DFT results

compound, symmetry, system, theory, remark, result
ReTcB4, Pmma, -, r²SCAN, -, calculated E_gap 0.00 eV
cubic Ca(100) grown on orthorhombic antiperovskite Ba3GeO(010), -, -, r²SCAN+rVV10, this method failed a lab check: work of separation, work of separation per unit area 0.86 J/m2
YCs2P2S7, #5, -, r²SCAN+rVV10, -, hole eff. mass (b direction) 0.83 m_e; hole effective mass along a direction 19° from [101] 1.2 m_e; hole effective mass along a direction 23° from [10−1] 5.4 m_e
SnZn11Te8Se4, #1, -, r²SCAN+rVV10, -, B0 50 GPa
Na3Ce2ZrSe6, C2/m, -, r²SCAN+rVV10 shifted to the HSE06 gap, -, zero-frequency electronic refractive index 2.75; electronic dielectric constant 7.54; refractive index n (λ = 589 nm) 2.35; optical birefringence (λ → ∞) 0.553; birefringence (λ = 589 nm) 0.549; direct absorption onset at α = 1 μm⁻¹ 0.72 eV
AlNiFeZr, #216, -, r²SCAN, -, DOS at EF 0.54 per eV per atom
IrBiYO5, #12, -, r²SCAN+rVV10, -, density 8.67 g/cm3; decomposition energy (negative if stable) 74 meV per atom; crystal binding energy relative to isolated atoms 5.56 eV atom⁻¹; DOS(EF) 0.08 per eV per atom
wolframite-type scandium orthotantalate (110) surface, #13, t_film = 11.0 Å, HSE06, -, calculated E_gap 4.91 eV
In3Se2S2, #12, "(001)-plane biaxial strain: -4.5%, cell clamped out of plane", PBEsol, -, frequency of the lowest Γ-point optical mode (negative values denote imaginary frequencies) 58.87 1/cm
gamma-Fe2SiO4, Fd-3m, -, r²SCAN+U, -, lowest optical phonon frequency 144 1/cm
defect chalcopyrite mercury selenogallate, -, -, r²SCAN+rVV10, -, G-modulus 21 GPa; E 55 GPa
amorphous Zn0.65Al0.14Si0.13Sn0.08O1.28, -, -, r²SCAN+rVV10, a learned potential made the glass; this method failed its lab check; its conductivities tend to be low, κ at 300 K in the Allen-Feldman model 0.734 W/(m K); thermal diffusivity a (T = 300 K) 0.285 mm²/s